Calculated properties

r2SCAN+U gives o-LuFeO3 (evaluated at temperature T = 600 K) a phonon thermal conductivity of 2.5 W/m·K, an isotopically pure κ_ph of 2.5 W/m·K, a lattice thermal conductivity at a grain size of 100 nm of 2.1 W/m·K, a lattice component of thermal diffusivity of 0.70 mm²/s, an isochoric heat capacity Cv of 3.54 MJ/(m³ K) and a C_v-weighted anharmonic phonon linewidth as % of frequency of 6.2.

r²SCAN predicts that tetragonal CePt2Sn2 (P4/nmm) has a magnetization of 0.12 T and a Fermi-level spin polarization of 8 %.